LDA gives CoPtNiSi3 (space group R3m) (remark: doubtful: it includes the strain energy of another functional's geometry) an E_f of -0.4 eV atom⁻¹.
r²SCAN+rVV10 gives C12H6N2S3 (space group #2) a calculated energy gap of 2.0 eV.
r²SCAN+rVV10 predicts that glassy Ge49Sb19Te32 (remark: a learned potential made the glass; this method failed its lab check; its conductivities tend to be low) has an Allen–Feldman thermal conductivity κAF at T = 100 K of 0.166 W/(m·K), an Allen–Feldman thermal conductivity κAF at T = 150 K of 0.175 W/(m·K), an Allen–Feldman thermal conductivity κAF at T = 200 K of 0.179 W/(m·K), an Allen–Feldman thermal conductivity κAF at T = 250 K of 0.180 W/(m·K), an Allen–Feldman thermal conductivity κAF at T = 400 K of 0.182 W/(m·K) and an Allen–Feldman thermal conductivity κAF at T = 500 K of 0.183 W/(m·K).
r2SCAN predicts that Mg2GaO2(BO3) (space group #55) (at 600 K) has a 3rd-order/2nd-order force ratio in percent for thermal displacements with classical statistics of 19, a percentage contribution of four-phonon processes to the scattering of heat-carrying phonons of 10 and a tunnelling contribution as a percentage of thermal conductivity of 18.
r²SCAN+rVV10 predicts that Cs3TlAu6S5 (space group P31m) has a hole effective mass in the ab plane of 14 m_e and a hole eff. mass (c direction) of 8.4 m_e.
HISS gives the (010) Ag2HgSiSeTe3 surface (space group #8) (8.8 Å film) a surface ionization energy of 6.1 eV.
r2SCAN gives Ba2PmAg5S6 (space group #12) a ΔE(VB1–VB2) of 0.29 eV.
r²SCAN with HSE06 band edges gives F_O in calcium ethanedioate (CaC2O4) (space group #53) (site 4h at 0 0.47 0.18) a zero-phonon energy for hole capture at a centre of charge 0 of 2.67 eV, a lattice reorganization energy λ (h⁺ capture, initial q = 0) of 1.25 eV, an average vibrational quantum for hole capture by a center of charge 0 of 146 meV, a lower bound on the Huang–Rhys factor S for hole capture in charge state 0 of 8.6, a classical hole capture barrier (q = 0) of 0.41 eV and a PL band maximum ħω_max for radiative capture of a VBM hole in charge state 0 of 1.43 eV.
r2SCAN predicts that BaCoRuAs2 (space group I-4m2) has an interband part of Im ε(ω) at a photon energy of 3 eV of 8.6 and an interband part of Im ε(ω) at a photon energy of 5 eV of 7.7.
r2SCAN predicts that Y2Rh2Sn3 (space group #12) has a modulus of rigidity of 46.1 GPa, a Young's modulus of 121 GPa, a Poisson ratio (ν) of 0.31, a ρ_calc of 8.11 g/cm^3, a bulk modulus of 107 GPa and an AU of 0.64.
r2SCAN predicts that ErU2O2S3 (space group #139) has an average Er Bader charge of 1.96 e, an average U Bader charge of 2.30 e, an average O Bader charge of -1.30 e and an average S Bader charge of -1.32 e.
r2SCAN gives beta-cristobalite SiO2 (space group I-42d) (+1.2% biaxial strain in the (100) plane) an energy relative to the unstrained structure of 1.118 meV atom⁻¹ and an average in-plane stress (tensile positive) of 1.218 GPa.
r2SCAN gives La5AuIn2 (space group #55) a reflectance at 450 nm of 53 %, a reflectance at 550 nm of 58 %, a reflectance at 633 nm of 61 % and a reflectance at 650 nm of 61 %.
PBEsol gives Ta2NbSb (space group #40) a lowest ω_opt(Γ) (< 0 if imaginary) of 93.28 cm⁻¹, an EPC constant λ of 0.302 and a mean free path le of conduction electrons at 300 K of 6.217 nm.
PET-OMAD-S (machine-learned potential) gives ordered In0.75Al0.25As0.5Sb0.5 (space group #25) (+2% uniaxial strain along [010]) a lowest ω_opt(Γ) (< 0 if imaginary) of 36.91 cm⁻¹.
AM05 gives ordered In0.1Ga0.1Al0.8As0.4Sb0.6 (space group #6) (remark: doubtful: it includes the strain energy of another functional's geometry) an E_f of -0.2 eV atom⁻¹.